First-principles data

* C₁₁H₁₂O₃ (P2₁, No. 4): r²SCAN+rVV10 ΔE(VB1–VB2) 0.00 eV
* Rb₂HgSeBr₆ (I4/mmm, No. 139): r²SCAN+rVV10 ΔE(VB1–VB2) 0.87 eV
* Cs₂Ru(NO)Cl₅·2H₂O (P2₁/c, No. 14): DFT-r2SCAN ΔE(VB1–VB2) 0.00 eV
* Ba11Nb6S28 (P1): r²SCAN+rVV10 ΔE(VB1–VB2) 0.05 eV
* Cs₃KZn₂H₈ (P3̄m1, No. 164): DFT-r2SCAN ΔE(VB1–VB2) 0.32 eV
* Na₂NbF₇ (sodium heptafluoroniobate) (C2/c, No. 15): DFT-r2SCAN ΔE(VB1–VB2) 0.00 eV
* Fr₂ThBr₆ (Fm3̄m, No. 225): r²SCAN+rVV10 ΔE(VB1–VB2) 0.00 eV
* Pa₆UN₁₂ (R3̄, No. 148): DFT-r2SCAN ΔE(VB1–VB2) 0.00 eV
* Cs₂Li₂PbBr₆ (C2/m, No. 12): r²SCAN+rVV10 ΔE(VB1–VB2) 0.57 eV
* CsPmCdTe₃ (Cmcm, No. 63): r²SCAN+rVV10 ΔE(VB1–VB2) 0.06 eV
* sodalite-type Li₄Be₃(AsO₄)₃Cl: DFT-r2SCAN ΔE(VB1–VB2) 0.00 eV
* Rb2PrCl5 (Pnma): r²SCAN+rVV10 ΔE(VB1–VB2) 0.00 eV
* Zr3O3N2 (Cmc21): DFT-r2SCAN ΔE(VB1–VB2) 0.24 eV
* RbTl2PaSe4 (P2/m): r²SCAN+rVV10 ΔE(VB1–VB2) 0.81 eV
* Ba₃VBS₇ (Pnma, No. 62): r²SCAN+rVV10 ΔE(VB1–VB2) 0.00 eV
* CaGaAlSe₄ (P4/nbm, No. 125): r²SCAN+rVV10 ΔE(VB1–VB2) 0.07 eV
* SrPt(SO₄)₂ (C2/m, No. 12): DFT-r2SCAN ΔE(VB1–VB2) 0.26 eV
* Na₂TlAgBr₆ (R3, No. 146): r²SCAN+rVV10 ΔE(VB1–VB2) 0.00 eV
* LiSrScF₆ (P3̄1c, No. 163): DFT-r2SCAN ΔE(VB1–VB2) 0.00 eV
* YBi₂O₄At (P4/mmm, No. 123): DFT-r2SCAN ΔE(VB1–VB2) 0.81 eV
* wurtzite MgTe (P63mc): r²SCAN+rVV10 ΔE(VB1–VB2) 0.00 eV
* TlAcI (P3̄m1, No. 164): r²SCAN+rVV10 ΔE(VB1–VB2) 0.33 eV
* C₂₀H₂₈Na₂O₂₆Zn (C2/m, No. 12): r²SCAN+rVV10 ΔE(VB1–VB2) 0.00 eV
* CdZn₂AsI₃ (Pm, No. 6): r²SCAN+rVV10 ΔE(VB1–VB2) 0.04 eV